First-principles data

Crystal & Space group & Case & Theory & Result \\
\hline
trigonal Bi$_2$S$_2$ICl & P3m1 & with the lattice vectors of Bi$_2$Se$_2$ICl & DD-RSH-CAM & calculated E$_{gap}$ 1.73 eV \\
trigonal SnYRbBr$_6$ & P312 & - & PBEsol & volume per atom 39.1 Å^3/atom \\
rhombohedral Ni$_3$Ca$_2$Ge & R-3m & - & r2SCAN & main component V$_{zz}$ of the EFG tensor at Ca 0.40 ×10²¹ V/m²; η$_Q$(Ca) 0.00; modulus of the calcium nuclear quadrupole coupling e²Qq/h 0.394 MHz; highest NQR transition frequency for Ca 0.084 MHz; main component V$_{zz}$ of the EFG tensor at Ni 2.18 ×10²¹ V/m²; η$_Q$(Ni) 0.66 \\
Hf9Re4O3 & P63/mmc & - & PBEsol & density of states within about 0.4 eV of the Fermi energy 0.615 states/eV per atom \\
orthorhombic RhSr$_2$BaO$_5$ (010) surface & Immm & 8.9 Å slab & r2SCAN & E$_{vac}$ − E$_F$ 3.78 eV \\
CdSO4 (cadmium sulphate) & Cmcm & - & r²SCAN+SOC & VB spin splitting 0.00 meV; spin-splitting parameter α of the valence band 0.00 eV Å; spin-orbit-induced spin splitting in the conduction band 0.00 meV; spin-splitting coefficient α$_{CB}$ 0.00 eV Å \\
BaMnS2 & Pnma & - & r2SCAN & mean-field critical temperature 606 K; Curie-Weiss temperature θ$_{CW}$ -624 K; energy width of the spin-wave spectrum 67 meV; maximum magnon velocity 28 km s⁻¹; lowest spin-wave speed c$_{min}$ 2.1 km s⁻¹ \\
triclinic LiTiO$_5$P & P-1 & - & HSE06 & calculated E$_{gap}$ 4.99 eV \\